Q: What does r2SCAN+rVV10 give for the (001) Bi4Ag4Ba3 surface (Immm, No. 71) (terminated by half a layer of BaBi2, with Ba beneath)?
A: The change in distance of the outermost Ba atoms from the slab midplane on relaxation is 0.11 Å and the change in distance of the outermost Bi atoms from the slab midplane on relaxation is -0.08 Å.

Q: What does r2SCAN give for the (010) CoBaN3 surface (C2/m, No. 12) (CoBaN3-terminated, with CoBaN3 beneath)?
A: The change in distance of the outermost N atoms from the slab midplane on relaxation is -0.11 Å, the change in distance of the outermost Ba atoms from the slab midplane on relaxation is -0.18 Å and the change in distance of the outermost Co atoms from the slab midplane on relaxation is -0.03 Å.

Task: estimate the r2SCAN result for the (101) RuRb2O4 surface (Pnma, No. 62) (terminated by half a layer of O, with half a layer of O and RuO2 beneath).
Answer: change in distance of the outermost O atoms from the slab midplane on relaxation -0.26 Å

Task: estimate the r2SCAN result for a (10-11)-oriented surface of BZT (Ta2ZnBa3O9) (terminated by half a layer of ZnO2, with BaO beneath).
Answer: change in distance of the outermost Zn atoms from the slab midplane on relaxation -0.61 Å and change in distance of the outermost O atoms from the slab midplane on relaxation -0.33 Å

Task: estimate the r2SCAN result for the (11-20) AuCoS2 surface (R-3m, No. 166) (AuCoS2-terminated, with AuCoS2 beneath).
Answer: change in distance of the outermost S atoms from the slab midplane on relaxation 0.01 Å, change in distance of the outermost Co atoms from the slab midplane on relaxation -0.24 Å and change in distance of the outermost Au atoms from the slab midplane on relaxation -0.35 Å

Q: What does r2SCAN give for the (10-11) Zn3Cu2Ce surface (P6/mmm, No. 191) (terminated by half a layer of Zn, with Cu beneath)?
A: The change in distance of the outermost Zn atoms from the slab midplane on relaxation is -0.17 Å.

Q: What does r2SCAN give for the (10-10) GaInZn2O5 surface (P63/mmc, No. 194) (Zn2O3-terminated, with In2Ga2O4 beneath)?
A: The change in distance of the outermost Zn atoms from the slab midplane on relaxation is -0.33 Å and the change in distance of the outermost O atoms from the slab midplane on relaxation is -0.05 Å.

Task: estimate the r2SCAN result for the (10-10) C40 TaSi2 surface (terminated by half a layer of Ta, with 2 Si beneath).
Answer: change in distance of the outermost Ta atoms from the slab midplane on relaxation -0.30 Å

Task: estimate the r2SCAN result for the (100) ThPS surface (P4/nmm, No. 129) (terminated by half a layer of ThPS, with ThPS beneath).
Answer: change in distance of the outermost Th atoms from the slab midplane on relaxation -0.33 Å, change in distance of the outermost P atoms from the slab midplane on relaxation 0.15 Å and change in distance of the outermost S atoms from the slab midplane on relaxation -0.06 Å

Task: estimate the r2SCAN+rVV10 result for the (101) Bi2Sr5O2 surface (P4/mmm, No. 123) (terminated by half a layer of Bi, with Sr beneath).
Answer: change in distance of the outermost Bi atoms from the slab midplane on relaxation -0.29 Å

Q: What does r2SCAN+U give for the (100) surface of Sr2V3O8 (C2/m) (ending in Sr over 4 O) (remark: The ionisation energy lies outside the usual range, so it may be wrong)?
A: The change in distance of the outermost Sr atoms from the slab midplane on relaxation is -0.36 Å.

Q: What does r2SCAN+rVV10 give for the (110) SbTeSe3 surface (P21/m, No. 11) (terminated by half a layer of Sb, with Te beneath)?
A: The change in distance of the outermost Sb atoms from the slab midplane on relaxation is -0.30 Å.